| compound | space group | method | result |
|---|---|---|---|
| Y6ScS8 | Fm-3m | DFT-r2SCAN | convex hull distance ΔE_hull 0.0 meV atom⁻¹; atomization energy per atom 5.82 eV atom⁻¹; density of states at the Fermi level 0.36 per eV per atom; Sommerfeld parameter γ from the bare DOS at EF 12.8 mJ/(mol K²); volumetric mass density 4.19 g cm⁻³ |
| La2Pd3AuZn4 | P-4m2 | DFT-r2SCAN | convex hull distance ΔE_hull 44 meV atom⁻¹; atomization energy per atom 3.60 eV atom⁻¹; density of states at the Fermi level 0.55 per eV per atom; Sommerfeld parameter γ from the bare DOS at EF 12.9 mJ/(mol K²); volumetric mass density 8.90 g cm⁻³; ΔHf (incl. SOC) -0.653 eV atom⁻¹ |
| Ba2Au | P-3m1 | r²SCAN+rVV10 | convex hull distance ΔE_hull 19 meV atom⁻¹; atomization energy per atom 3.26 eV atom⁻¹; density of states at the Fermi level 0.83 per eV per atom; Sommerfeld parameter γ from the bare DOS at EF 5.88 mJ/(mol K²); volumetric mass density 5.34 g cm⁻³; ΔHf (incl. SOC) -0.504 eV atom⁻¹ |
| Ti4V2Sn3C3 | C2/c | DFT-r2SCAN | convex hull distance ΔE_hull 28 meV atom⁻¹; atomization energy per atom 5.71 eV atom⁻¹; density of states at the Fermi level 0.57 per eV per atom; Sommerfeld parameter γ from the bare DOS at EF 16.1 mJ/(mol K²); volumetric mass density 6.60 g cm⁻³; ΔHf (incl. SOC) -0.648 eV atom⁻¹ |
| Nb2MnFe3 | P63/mmc | DFT-r2SCAN | convex hull distance ΔE_hull 36 meV atom⁻¹; atomization energy per atom 5.05 eV atom⁻¹; density of states at the Fermi level 0.76 per eV per atom; Sommerfeld parameter γ from the bare DOS at EF 10.74 mJ/(mol K²); volumetric mass density 8.22 g cm⁻³ |
| Ti4W | P21/m | DFT-r2SCAN | convex hull distance ΔE_hull 81 meV atom⁻¹; atomization energy per atom 5.28 eV atom⁻¹; density of states at the Fermi level 1.23 per eV per atom; Sommerfeld parameter γ from the bare DOS at EF 14.50 mJ/(mol K²); volumetric mass density 7.39 g cm⁻³; ΔHf (incl. SOC) 0.065 eV atom⁻¹ |
| PdPt8 | I4/mmm | DFT-r2SCAN | convex hull distance ΔE_hull 5 meV atom⁻¹; atomization energy per atom 5.51 eV atom⁻¹; density of states at the Fermi level 1.52 per eV per atom; Sommerfeld parameter γ from the bare DOS at EF 32.22 mJ/(mol K²); volumetric mass density 20.16 g cm⁻³; ΔHf (incl. SOC) -0.014 eV atom⁻¹ |
| Y2NiIrIn4 | Amm2 | DFT-r2SCAN | convex hull distance ΔE_hull 8 meV atom⁻¹; atomization energy per atom 4.30 eV atom⁻¹; density of states at the Fermi level 0.55 per eV per atom; Sommerfeld parameter γ from the bare DOS at EF 10.40 mJ/(mol K²); volumetric mass density 8.69 g cm⁻³; ΔHf (incl. SOC) -0.602 eV atom⁻¹ |
| Na2HgPb | Cmcm | DFT-r2SCAN | convex hull distance ΔE_hull 24 meV atom⁻¹; atomization energy per atom 1.60 eV atom⁻¹; density of states at the Fermi level 0.22 per eV per atom; Sommerfeld parameter γ from the bare DOS at EF 2.04 mJ/(mol K²); volumetric mass density 6.55 g cm⁻³; ΔHf (incl. SOC) -0.277 eV atom⁻¹ |
| SrRh6Ge4 | P-6m2 | DFT-r2SCAN | convex hull distance ΔE_hull 0.0 meV atom⁻¹; atomization energy per atom 5.22 eV atom⁻¹; density of states at the Fermi level 0.38 per eV per atom; Sommerfeld parameter γ from the bare DOS at EF 9.8 mJ/(mol K²); volumetric mass density 9.56 g cm⁻³ |
| HgIrCl6 | C2 | r²SCAN+rVV10 | convex hull distance ΔE_hull 0.0 meV atom⁻¹; atomization energy per atom 2.76 eV atom⁻¹; density of states at the Fermi level 0.59 per eV per atom; Sommerfeld parameter γ from the bare DOS at EF 11.04 mJ/(mol K²); volumetric mass density 5.05 g cm⁻³; ΔHf (incl. SOC) -0.749 eV atom⁻¹ |
| Mg14CrSb | P-6m2 | DFT-r2SCAN | convex hull distance ΔE_hull 81 meV atom⁻¹; atomization energy per atom 1.87 eV atom⁻¹; density of states at the Fermi level 0.38 per eV per atom; Sommerfeld parameter γ from the bare DOS at EF 14.2 mJ/(mol K²); volumetric mass density 2.42 g cm⁻³; ΔHf (incl. SOC) 0.001 eV atom⁻¹ |